DFT results

orthorhombic Cu1 Ir1 Pt2 [No. 65] by r²SCAN => energy above hull 40 meV/atom, cohesive energy 5.67 eV/atom, states at Fermi level 0.68 per eV per atom, unenhanced Sommerfeld coefficient 6.40 mJ/(mol K²), density 18.93 g/cm³, formation energy with spin-orbit coupling -0.075 eV/atom
orthorhombic ordered CoSeBr0.5Cl0.5 [No. 25] by r²SCAN+rVV10 => energy above hull 112 meV/atom, cohesive energy 3.52 eV/atom, states at Fermi level 0.16 per eV per atom, unenhanced Sommerfeld coefficient 1.14 mJ/(mol K²), density 5.44 g/cm³
monoclinic Au2 Ir1 La4 Pt1 [No. 10] by r²SCAN => energy above hull 32 meV/atom, cohesive energy 5.38 eV/atom, states at Fermi level 0.54 per eV per atom, unenhanced Sommerfeld coefficient 10.24 mJ/(mol K²), density 9.81 g/cm³, formation energy with spin-orbit coupling -0.935 eV/atom
orthorhombic Pd1 Pt1 S2 [No. 47] by r²SCAN, harmonic, at constant volume => harmonic heat capacity at 298 K by r2SCAN 86.8 J/(mol K)
chalcopyrite MgGeAs2 by a learned potential, harmonic, on a structure that the potential relaxed and DFT didn't => ratio of the lowest phonon gap's upper edge to its lower (1 if there is no gap) by a learned potential 1.14, zero-point energy by a learned potential 36.3 meV per atom, vibrational entropy at 298 K by a learned potential 125.6 J/(mol K)
orthorhombic Bi1 Ga1 S5 Sr2 [No. 36] by r²SCAN+rVV10 => vibrational entropy (50 K) 36.9 J/(mol K), vibrational entropy (100 K) 108.0 J/(mol K), vibrational entropy (200 K) 224.1 J/(mol K), vibrational entropy (298 K) 305.1 J/(mol K), vibrational entropy (600 K) 455.4 J/(mol K), vibrational entropy (1000 K) 568.8 J/(mol K)
orthorhombic Lu1 Zn3 [No. 62] by r²SCAN => energy above hull 0.0 meV/atom, cohesive energy 2.56 eV/atom, states at Fermi level 0.38 per eV per atom, unenhanced Sommerfeld coefficient 3.60 mJ/(mol K²), density 8.98 g/cm³
tetragonal Ge1 Nb1 Sc1 (001) [No. 139], t_film = 22.2 Å by PBEsol+DMFT => electronic heat capacity coefficient γ 8.418 mJ/(mol K²)